Computed values

Calculations on La2Pt4AuGe3 [P-4m2, tetragonal] with DFT-r2SCAN yield a plasma frequency of 4.26 eV, a root mean square (RMS) electron velocity on the Fermi surface of 5.57 ×10⁵ m/s, a ρλ of 15.8 ×10⁻¹⁶ Ω m², a lowest Drude plasma frequency of 2.75 eV, a plasma frequency along the direction where it is highest of 4.85 eV and a best-axis ρλ of 12.1 ×10⁻¹⁶ Ω m².
Calculations on Mg4IrIn3 [P4/mmm, tetragonal] with DFT-r2SCAN yield a plasma frequency of 7.06 eV, a root mean square (RMS) electron velocity on the Fermi surface of 10.6 ×10⁵ m/s, a ρλ of 11.3 ×10⁻¹⁶ Ω m², a lowest Drude plasma frequency of 6.61 eV, a plasma frequency along the direction where it is highest of 7.27 eV and a best-axis ρλ of 10.8 ×10⁻¹⁶ Ω m².
With DFT-r2SCAN, we obtain for Zr3IrS [Cmcm, orthorhombic] a plasma frequency of 3.23 eV, a root mean square (RMS) electron velocity on the Fermi surface of 4.48 ×10⁵ m/s, a ρλ of 22.4 ×10⁻¹⁶ Ω m², a lowest Drude plasma frequency of 2.35 eV, a plasma frequency along the direction where it is highest of 4.12 eV and a best-axis ρλ of 15.5 ×10⁻¹⁶ Ω m².
With DFT-r2SCAN, we obtain for LaMg3Ag2 [P6/mmm, hexagonal] a plasma frequency of 3.49 eV, a root mean square (RMS) electron velocity on the Fermi surface of 4.10 ×10⁵ m/s, a ρλ of 18.4 ×10⁻¹⁶ Ω m², a lowest Drude plasma frequency of 2.48 eV, a plasma frequency along the direction where it is highest of 4.92 eV and a best-axis ρλ of 9.58 ×10⁻¹⁶ Ω m².
With DFT-r2SCAN, we obtain for FePt5Cu4 [P4/mmm, tetragonal] a plasma frequency of 5.84 eV, a root mean square (RMS) electron velocity on the Fermi surface of 5.62 ×10⁵ m/s, a ρλ of 8.84 ×10⁻¹⁶ Ω m², a lowest Drude plasma frequency of 2.38 eV, a plasma frequency along the direction where it is highest of 6.95 eV and a best-axis ρλ of 6.20 ×10⁻¹⁶ Ω m².
Calculations on MgPt5Ge [P4/mmm, tetragonal] with DFT-r2SCAN yield a plasma frequency of 5.14 eV, a root mean square (RMS) electron velocity on the Fermi surface of 5.19 ×10⁵ m/s, a ρλ of 10.9 ×10⁻¹⁶ Ω m², a lowest Drude plasma frequency of 4.75 eV, a plasma frequency along the direction where it is highest of 5.33 eV and a best-axis ρλ of 10.5 ×10⁻¹⁶ Ω m².
With DFT-r2SCAN, we obtain for Ba3Pd3Al [Cmcm] a plasma frequency of 2.15 eV, a root mean square (RMS) electron velocity on the Fermi surface of 2.85 ×10⁵ m/s, a ρλ of 34.0 ×10⁻¹⁶ Ω m², a lowest Drude plasma frequency of 1.36 eV, a plasma frequency along the direction where it is highest of 2.95 eV and a best-axis ρλ of 20.5 ×10⁻¹⁶ Ω m².
With DFT-r2SCAN, we obtain for Ca2MgCu3 [P63/mmc] a plasma frequency of 4.85 eV, a root mean square (RMS) electron velocity on the Fermi surface of 5.47 ×10⁵ m/s, a ρλ of 12.9 ×10⁻¹⁶ Ω m², a lowest Drude plasma frequency of 4.84 eV, a plasma frequency along the direction where it is highest of 4.85 eV and a best-axis ρλ of 12.8 ×10⁻¹⁶ Ω m².
With DFT-r2SCAN, we obtain for Zr6C2O3N [C2/m, monoclinic] a plasma frequency of 5.77 eV, a root mean square (RMS) electron velocity on the Fermi surface of 7.05 ×10⁵ m/s, a ρλ of 11.2 ×10⁻¹⁶ Ω m², a lowest Drude plasma frequency of 3.60 eV, a plasma frequency along the direction where it is highest of 6.61 eV and a best-axis ρλ of 8.86 ×10⁻¹⁶ Ω m².
Calculations on Ti6CoTe2 [P-62m] with DFT-r2SCAN yield a plasma frequency of 2.68 eV, a root mean square (RMS) electron velocity on the Fermi surface of 2.49 ×10⁵ m/s, a ρλ of 17.4 ×10⁻¹⁶ Ω m², a lowest Drude plasma frequency of 1.40 eV, a plasma frequency along the direction where it is highest of 4.21 eV and a best-axis ρλ of 7.18 ×10⁻¹⁶ Ω m².
With DFT-r2SCAN, we obtain for YSc2Fe9 [R-3m, rhombohedral] a plasma frequency of 3.15 eV, a root mean square (RMS) electron velocity on the Fermi surface of 3.06 ×10⁵ m/s, a ρλ of 18.9 ×10⁻¹⁶ Ω m², a lowest Drude plasma frequency of 2.87 eV, a plasma frequency along the direction where it is highest of 3.28 eV and a best-axis ρλ of 17.6 ×10⁻¹⁶ Ω m².
Calculations on AgIr2O6 [P-31m] with DFT-r2SCAN yield a plasma frequency of 2.24 eV, a root mean square (RMS) electron velocity on the Fermi surface of 2.29 ×10⁵ m/s, a ρλ of 23.7 ×10⁻¹⁶ Ω m², a lowest Drude plasma frequency of 2.05 eV, a plasma frequency along the direction where it is highest of 2.33 eV and a best-axis ρλ of 22.6 ×10⁻¹⁶ Ω m².
With DFT-r2SCAN, we obtain for Sc4Ru2Zn [R-3m] a plasma frequency of 3.66 eV, a root mean square (RMS) electron velocity on the Fermi surface of 3.72 ×10⁵ m/s, a ρλ of 14.5 ×10⁻¹⁶ Ω m², a lowest Drude plasma frequency of 3.30 eV, a plasma frequency along the direction where it is highest of 3.82 eV and a best-axis ρλ of 13.4 ×10⁻¹⁶ Ω m².
With DFT-r2SCAN, we obtain for Sc2ZrN2 [R-3m, rhombohedral] a plasma frequency of 2.46 eV, a root mean square (RMS) electron velocity on the Fermi surface of 3.89 ×10⁵ m/s, a ρλ of 32.8 ×10⁻¹⁶ Ω m², a lowest Drude plasma frequency of 1.26 eV, a plasma frequency along the direction where it is highest of 2.88 eV and a best-axis ρλ of 24.3 ×10⁻¹⁶ Ω m².
Calculations on ScZr2N3 [P-3m1, trigonal] with DFT-r2SCAN yield a plasma frequency of 6.39 eV, a root mean square (RMS) electron velocity on the Fermi surface of 8.33 ×10⁵ m/s, a ρλ of 10.4 ×10⁻¹⁶ Ω m², a lowest Drude plasma frequency of 5.34 eV, a plasma frequency along the direction where it is highest of 6.86 eV and a best-axis ρλ of 9.15 ×10⁻¹⁶ Ω m².
With DFT-r2SCAN, we obtain for La6FeAu2 [P21/c, monoclinic] a plasma frequency of 1.76 eV, a root mean square (RMS) electron velocity on the Fermi surface of 1.92 ×10⁵ m/s, a ρλ of 33.1 ×10⁻¹⁶ Ω m², a lowest Drude plasma frequency of 1.71 eV, a plasma frequency along the direction where it is highest of 1.79 eV and a best-axis ρλ of 31.5 ×10⁻¹⁶ Ω m².
Calculations on ScCo3Si2 [C2/m, monoclinic] with DFT-r2SCAN yield a plasma frequency of 2.01 eV, a root mean square (RMS) electron velocity on the Fermi surface of 2.20 ×10⁵ m/s, a ρλ of 28.7 ×10⁻¹⁶ Ω m², a lowest Drude plasma frequency of 1.49 eV, a plasma frequency along the direction where it is highest of 2.64 eV and a best-axis ρλ of 17.0 ×10⁻¹⁶ Ω m².
With DFT-r2SCAN, we obtain for Fe3Al [P2/m] a plasma frequency of 5.67 eV, a root mean square (RMS) electron velocity on the Fermi surface of 5.89 ×10⁵ m/s, a ρλ of 10.5 ×10⁻¹⁶ Ω m², a lowest Drude plasma frequency of 5.39 eV, a plasma frequency along the direction where it is highest of 5.82 eV and a best-axis ρλ of 9.56 ×10⁻¹⁶ Ω m².
With DFT-r2SCAN, we obtain for CaLaInAl [F-43m] a plasma frequency of 4.56 eV, a root mean square (RMS) electron velocity on the Fermi surface of 6.21 ×10⁵ m/s and a ρλ of 15.4 ×10⁻¹⁶ Ω m².
Calculations on Ca4Au2N [I4/mmm, tetragonal] with DFT-r2SCAN yield a plasma frequency of 2.87 eV, a root mean square (RMS) electron velocity on the Fermi surface of 4.96 ×10⁵ m/s, a ρλ of 32.0 ×10⁻¹⁶ Ω m², a lowest Drude plasma frequency of 2.49 eV, a plasma frequency along the direction where it is highest of 3.04 eV and a best-axis ρλ of 28.2 ×10⁻¹⁶ Ω m².
Calculations on LaPd2Ga4 [Pnma, orthorhombic] with DFT-r2SCAN yield a plasma frequency of 4.05 eV, a root mean square (RMS) electron velocity on the Fermi surface of 5.68 ×10⁵ m/s, a ρλ of 17.9 ×10⁻¹⁶ Ω m², a lowest Drude plasma frequency of 3.04 eV, a plasma frequency along the direction where it is highest of 5.38 eV and a best-axis ρλ of 10.7 ×10⁻¹⁶ Ω m².
With DFT-r2SCAN, we obtain for Sc4Ti2In3N3 [C2/c, monoclinic] a plasma frequency of 3.46 eV, a root mean square (RMS) electron velocity on the Fermi surface of 4.38 ×10⁵ m/s, a ρλ of 20.4 ×10⁻¹⁶ Ω m², a lowest Drude plasma frequency of 1.26 eV, a plasma frequency along the direction where it is highest of 4.16 eV and a best-axis ρλ of 14.6 ×10⁻¹⁶ Ω m².
Calculations on Sc4Mg3Zn [P4/mmm, tetragonal] with DFT-r2SCAN yield a plasma frequency of 2.91 eV, a root mean square (RMS) electron velocity on the Fermi surface of 2.93 ×10⁵ m/s, a ρλ of 19.4 ×10⁻¹⁶ Ω m², a lowest Drude plasma frequency of 2.52 eV, a plasma frequency along the direction where it is highest of 3.09 eV and a best-axis ρλ of 16.8 ×10⁻¹⁶ Ω m².
With DFT-r2SCAN, we obtain for Pd9Au2Zn [P4/mmm] a plasma frequency of 5.43 eV, a root mean square (RMS) electron velocity on the Fermi surface of 3.96 ×10⁵ m/s, a ρλ of 8.43 ×10⁻¹⁶ Ω m², a lowest Drude plasma frequency of 5.04 eV, a plasma frequency along the direction where it is highest of 5.61 eV and a best-axis ρλ of 8.05 ×10⁻¹⁶ Ω m².
Calculations on Hf2Co5AlB2 [P4/mbm] with DFT-r2SCAN yield a plasma frequency of 2.84 eV, a root mean square (RMS) electron velocity on the Fermi surface of 3.64 ×10⁵ m/s, a ρλ of 23.5 ×10⁻¹⁶ Ω m², a lowest Drude plasma frequency of 1.75 eV, a plasma frequency along the direction where it is highest of 4.26 eV and a best-axis ρλ of 11.8 ×10⁻¹⁶ Ω m².
Calculations on YZrGe4 [Amm2] with DFT-r2SCAN yield a plasma frequency of 3.98 eV, a root mean square (RMS) electron velocity on the Fermi surface of 6.81 ×10⁵ m/s, a ρλ of 23.1 ×10⁻¹⁶ Ω m², a lowest Drude plasma frequency of 2.17 eV, a plasma frequency along the direction where it is highest of 4.74 eV and a best-axis ρλ of 16.0 ×10⁻¹⁶ Ω m².
Calculations on La2Ru4IrB4 [Fmmm] with DFT-r2SCAN yield a plasma frequency of 3.24 eV, a root mean square (RMS) electron velocity on the Fermi surface of 3.18 ×10⁵ m/s, a ρλ of 16.1 ×10⁻¹⁶ Ω m², a lowest Drude plasma frequency of 2.79 eV, a plasma frequency along the direction where it is highest of 3.52 eV and a best-axis ρλ of 14.0 ×10⁻¹⁶ Ω m².
With DFT-r2SCAN, we obtain for Sc2Mo4Zn3C3 [C2/c, monoclinic] a plasma frequency of 2.37 eV, a root mean square (RMS) electron velocity on the Fermi surface of 2.49 ×10⁵ m/s, a ρλ of 23.8 ×10⁻¹⁶ Ω m², a lowest Drude plasma frequency of 1.68 eV, a plasma frequency along the direction where it is highest of 2.65 eV and a best-axis ρλ of 19.2 ×10⁻¹⁶ Ω m².
With DFT-r2SCAN, we obtain for YSc2HfS6 [R3, rhombohedral] a plasma frequency of 1.50 eV, a root mean square (RMS) electron velocity on the Fermi surface of 1.93 ×10⁵ m/s, a ρλ of 46.9 ×10⁻¹⁶ Ω m², a lowest Drude plasma frequency of 1.32 eV, a plasma frequency along the direction where it is highest of 1.58 eV and a best-axis ρλ of 40.4 ×10⁻¹⁶ Ω m².
Calculations on LaNi2GaN [Cmcm, orthorhombic] with DFT-r2SCAN yield a plasma frequency of 3.03 eV, a root mean square (RMS) electron velocity on the Fermi surface of 3.16 ×10⁵ m/s, a ρλ of 18.1 ×10⁻¹⁶ Ω m², a lowest Drude plasma frequency of 2.68 eV, a plasma frequency along the direction where it is highest of 3.34 eV and a best-axis ρλ of 16.0 ×10⁻¹⁶ Ω m².
Calculations on Y8SiTe3S3 [R-3m] with r2SCAN+rVV10 yield a plasma frequency of 2.22 eV, a root mean square (RMS) electron velocity on the Fermi surface of 3.58 ×10⁵ m/s, a ρλ of 39.7 ×10⁻¹⁶ Ω m², a lowest Drude plasma frequency of 1.55 eV, a plasma frequency along the direction where it is highest of 2.48 eV and a best-axis ρλ of 32.3 ×10⁻¹⁶ Ω m².
With DFT-r2SCAN, we obtain for CaLa2Au [P4mm, tetragonal] a plasma frequency of 2.58 eV, a root mean square (RMS) electron velocity on the Fermi surface of 3.02 ×10⁵ m/s, a ρλ of 24.6 ×10⁻¹⁶ Ω m², a lowest Drude plasma frequency of 2.11 eV, a plasma frequency along the direction where it is highest of 2.78 eV and a best-axis ρλ of 21.5 ×10⁻¹⁶ Ω m².